{"formula": "CuAgZn₄", "sg": "P4/mmm, no. 123", "xc": "DFT-r2SCAN", "plasma frequency [eV]": 8.53, "rms Fermi velocity [×10⁵ m/s]": 14.1, "resistivity times mean free path [×10⁻¹⁶ Ω m²]": 9.80, "lowest plasma frequency [eV]": 8.20, "highest plasma frequency [eV]": 8.70, "resistivity times mean free path along best axis [×10⁻¹⁶ Ω m²]": 9.37}
{"formula": "ordered TlTe₀.₅Se₀.₂₅S₀.₂₅", "sg": "Pmc2₁, no. 26", "xc": "r2SCAN+rVV10", "energy of formation [eV/atom]": -0.29}
{"formula": "AgAuS₂", "sg": "C2/m, no. 12", "case": "evaluated at temperature T = 300 K", "xc": "r2SCAN+rVV10", "frequency below which heat is carried (50%) [cm-1]": 62, "frequency below which heat is carried (90%) [cm-1]": 222}
{"formula": "NbAsO5", "sg": "P4/n", "xc": "RS-DDH", "theoretical band gap [eV]": 5.56}
{"formula": "LiMnCl₃", "sg": "R-3, no. 148", "xc": "r2SCAN+U+rVV10", "bulk modulus [GPa]": 37}
{"formula": "Bi₃TiTaO₉", "sg": "P2₁, no. 4", "xc": "r2SCAN shifted to the HSE06 gap + SOC", "onset of direct absorption at 1 per μm [eV]": 4.11, "theoretical onset above band gap [eV]": 0.31, "onset of direct absorption at 10 per μm [eV]": 4.58, "direct absorption at 589 nm [per μm]": 0.00, "efficiency of an ideal solar cell 0.5 μm thick by direct absorption [%]": 0.0}
{"formula": "BaCu₄TiO(PO₄)₄", "sg": "P42₁2, no. 90", "xc": "r2SCAN+U", "energy of formation [eV/atom]": -2.28}
{"formula": "CsRbCdFeH₆", "sg": "P3m1, no. 156", "xc": "DFT-HSE06", "volume [Å³/atom]": 16.6}
{"formula": "La₂Tc₂O₉", "sg": "P-1, no. 2", "xc": "DFT-r2SCAN", "nearest neighbours (Tc–O) [Å]": 1.75, "nearest neighbours (La–O) [Å]": 2.45}
{"formula": "Ba₂Ag₂ZnO₂Se₂", "sg": "I4/mmm, no. 139", "xc": "DFT-r2SCAN", "volume [Å³/atom]": 20.1}
{"formula": "HfNbS₂Te₂", "sg": "P3m1, no. 156", "xc": "optPBE-vdW", "energy of formation [eV/atom]": -1.00}
{"formula": "Sr₂SmNbO₆", "sg": "P2₁/c, no. 14", "case": "evaluated at temperature T = 300 K", "xc": "DFT-r2SCAN", "median free path (heat carriers) [nm]": 16, "median speed (heat carriers) [km/s]": 2.7, "median lifetime (heat carriers) [ps]": 5.1}
{"formula": "Ti₃AlC₂(0001) deposited on CoSn(0001)", "xc": "r2SCAN+rVV10", "work of separation [J/m²]": 4.87, "shortest distance across [Å]": 2.33, "contact potential [eV]": 0.109}
{"formula": "InSb channel with an amorphous Al₀.₈Si₀.₂O₁.₆ dielectric", "xc": "dielectric-dependent PBE0", "remark": "a learned potential made the glass; this method failed its lab check", "theoretical insulator gap [eV]": 7.533}
{"formula": "IrPCl2", "sg": "P3m1", "xc": "r2SCAN+rVV10", "energy of formation [eV/atom]": -0.89}
{"formula": "Cs₂LiIrH₆", "sg": "P-3m1, no. 164", "xc": "r2SCAN shifted to the HSE06 gap", "refractive index at long wavelengths": 1.80, "electronic permittivity": 3.24, "refractive index at 589 nm": 1.84, "birefringence at long wavelengths": 0.007, "birefringence at 589 nm": 0.009, "Abbe number": 29}